When cubic HfCo<sub>4</sub>Cu [F-43m, no. 216] is calculated with r2SCAN meta-GGA, the density is 10.5 g/cm³.

We ran r²SCAN+rVV10 on SrPrInS4 [Pnma] and found that its density is 4.69 g/cm³ and its energy above competing phases is 37 meV/atom.

When Li2TiN2 [P-3m1] is calculated with r2SCAN meta-GGA, the density is 3.41 g/cm³, the energy above competing phases is 22 meV/atom and the cohesive energy is 4.71 eV/atom.

When Re4IrN [P-6m2] is calculated with r2SCAN meta-GGA, the density is 20.33 g/cm³, the energy above competing phases is 32 meV/atom, the cohesive energy is 7.17 eV/atom and the states at Fermi level is 0.43 per eV per atom.

When tetragonal ZnBeSe<sub>2</sub> [P-4m2, no. 115] is calculated with r²SCAN+rVV10, the density is 4.91 g/cm³, the energy above competing phases is 26 meV/atom and the cohesive energy is 3.60 eV/atom.

We ran r2SCAN meta-GGA on amorphous Zr67Ti33 (remark: a learned potential made the glass; some cells are partly ordered) and found that its density is 5.99 g/cm³.

We ran r²SCAN+rVV10 on rhombohedral ordered Cd<sub>0.8</sub>Zn<sub>0.2</sub>S [R3m, no. 160] and found that its density is 4.70 g/cm³, its energy above competing phases is 24 meV/atom and its cohesive energy is 3.04 eV/atom.

When tetragonal MgGa<sub>2</sub>SnN<sub>4</sub> [I-42m, no. 121] is calculated with r2SCAN meta-GGA, the density is 5.59 g/cm³, the energy above competing phases is 44 meV/atom and the cohesive energy is 4.26 eV/atom.